{"compound": "Bi2Cu2ScO4Te2", "space_group": "#139", "method": "r2SCAN+rVV10", "resistivity × MFP, worst axis [×10⁻¹⁶ Ω m²]": 489}
{"compound": "scandium manganese cobalt boride (ScMnCoB2)", "space_group": "#119", "method": "r2SCAN meta-GGA", "resistivity × MFP, worst axis [×10⁻¹⁶ Ω m²]": 26.1}
{"compound": "Zr3GaCN", "space_group": "#164", "method": "r2SCAN meta-GGA", "resistivity × MFP, worst axis [×10⁻¹⁶ Ω m²]": 55.1}
{"compound": "Ba-Co-In compound BaCo2In9", "space_group": "#191", "method": "r2SCAN meta-GGA", "resistivity × MFP, worst axis [×10⁻¹⁶ Ω m²]": 46.7}
{"compound": "Ag-Zn-In compound Ag8Zn3In2", "space_group": "#10", "method": "r2SCAN meta-GGA", "resistivity × MFP, worst axis [×10⁻¹⁶ Ω m²]": 14.8}
{"compound": "La-Sn compound La3Sn", "space_group": "#139", "method": "r2SCAN meta-GGA", "resistivity × MFP, worst axis [×10⁻¹⁶ Ω m²]": 20.3}
{"compound": "lanthanum gold germanide (LaAu2Ge2)", "space_group": "#129", "method": "r2SCAN meta-GGA", "resistivity × MFP, worst axis [×10⁻¹⁶ Ω m²]": 34.0}
{"compound": "Hf4AlN2", "space_group": "Cmcm", "method": "r2SCAN meta-GGA", "resistivity × MFP, worst axis [×10⁻¹⁶ Ω m²]": 36.3}
{"compound": "calcium germanide (CaGe)", "space_group": "#63", "method": "r2SCAN meta-GGA", "resistivity × MFP, worst axis [×10⁻¹⁶ Ω m²]": 52.7}
{"compound": "Ta-Mo compound TaMo3", "space_group": "#74", "method": "r2SCAN meta-GGA", "resistivity × MFP, worst axis [×10⁻¹⁶ Ω m²]": 13.9}
{"compound": "Zr3GeAs2", "space_group": "#71", "method": "r2SCAN meta-GGA", "resistivity × MFP, worst axis [×10⁻¹⁶ Ω m²]": 14.2}
{"compound": "V-Mo-Au compound V5Mo4Au", "space_group": "#123", "method": "r2SCAN meta-GGA", "resistivity × MFP, worst axis [×10⁻¹⁶ Ω m²]": 21.2, "degree of transport spin polarisation [%]": -13}
{"compound": "Ba-Mg compound BaMg12", "space_group": "#139", "method": "r2SCAN meta-GGA", "resistivity × MFP, worst axis [×10⁻¹⁶ Ω m²]": 26.9}
{"compound": "Y-Pd-Ga-Al compound Y2Pd3Ga4Al", "space_group": "#115", "method": "r2SCAN meta-GGA", "resistivity × MFP, worst axis [×10⁻¹⁶ Ω m²]": 30.7}
{"compound": "La-Pd-Al-Sn compound La2Pd4Al3Sn", "space_group": "#115", "method": "r2SCAN meta-GGA", "resistivity × MFP, worst axis [×10⁻¹⁶ Ω m²]": 33.5}
{"compound": "palladium indium antimonide (Pd3InSb2)", "space_group": "#11", "method": "r2SCAN meta-GGA", "resistivity × MFP, worst axis [×10⁻¹⁶ Ω m²]": 28.3}
{"compound": "Mo6FeNi3N2", "space_group": "P21", "method": "r2SCAN meta-GGA", "resistivity × MFP, worst axis [×10⁻¹⁶ Ω m²]": 39.0, "degree of transport spin polarisation [%]": 20}
{"compound": "Mg-Zn-Ga compound Mg12ZnGa3", "space_group": "#123", "method": "r2SCAN meta-GGA", "resistivity × MFP, worst axis [×10⁻¹⁶ Ω m²]": 13.0}
{"compound": "Bi2InSe4", "space_group": "R-3m", "method": "r2SCAN+rVV10", "resistivity × MFP, worst axis [×10⁻¹⁶ Ω m²]": 21.0}
{"compound": "Fe-Ni-Ga compound Fe2NiGa", "space_group": "#139", "method": "r2SCAN meta-GGA", "resistivity × MFP, worst axis [×10⁻¹⁶ Ω m²]": 8.07, "degree of transport spin polarisation [%]": 60}
{"compound": "Hf-Mn-Pt compound Hf5Mn4Pt", "space_group": "#123", "method": "r2SCAN meta-GGA", "resistivity × MFP, worst axis [×10⁻¹⁶ Ω m²]": 62.1}
{"compound": "bismuth niobium telluride (BiNb3Te3)", "space_group": "#176", "method": "r2SCAN+rVV10", "resistivity × MFP, worst axis [×10⁻¹⁶ Ω m²]": 121}
{"compound": "Y-Ru-Pd compound Y4Ru3Pd", "space_group": "#123", "method": "r2SCAN meta-GGA", "resistivity × MFP, worst axis [×10⁻¹⁶ Ω m²]": 13.6}
{"compound": "Ir-Pt-Zn compound IrPtZn6", "space_group": "#25", "method": "r2SCAN meta-GGA", "resistivity × MFP, worst axis [×10⁻¹⁶ Ω m²]": 23.7}
{"compound": "sodium silver bismuth oxide (NaAg2BiO4)", "space_group": "#129", "method": "r2SCAN meta-GGA", "resistivity × MFP, worst axis [×10⁻¹⁶ Ω m²]": 98.9}
{"compound": "gadolinium nickel carbide (GdNiC2)", "space_group": "#38", "method": "r2SCAN meta-GGA", "resistivity × MFP, worst axis [×10⁻¹⁶ Ω m²]": 67.4}
{"compound": "Ti-Nb-Pt compound Ti5NbPt2", "space_group": "#115", "method": "r2SCAN meta-GGA", "resistivity × MFP, worst axis [×10⁻¹⁶ Ω m²]": 18.7}
{"compound": "Mg-Zn-Sn compound Mg2ZnSn", "space_group": "#123", "method": "r2SCAN meta-GGA", "resistivity × MFP, worst axis [×10⁻¹⁶ Ω m²]": 10.2}
{"compound": "Hf-Ni-Rh-Pt compound HfNiRhPt", "space_group": "#47", "method": "r2SCAN meta-GGA", "resistivity × MFP, worst axis [×10⁻¹⁶ Ω m²]": 19.6, "degree of transport spin polarisation [%]": -17}
{"compound": "zirconium tin silicide (Zr5SnSi2)", "space_group": "#140", "method": "r2SCAN meta-GGA", "resistivity × MFP, worst axis [×10⁻¹⁶ Ω m²]": 26.4}
{"compound": "Ba-Pd-Cu compound Ba4PdCu", "space_group": "#10", "method": "r2SCAN+rVV10", "resistivity × MFP, worst axis [×10⁻¹⁶ Ω m²]": 35.6, "degree of transport spin polarisation [%]": 22}
{"compound": "Ti5BBi3", "space_group": "#193", "method": "r2SCAN meta-GGA", "resistivity × MFP, worst axis [×10⁻¹⁶ Ω m²]": 46.0}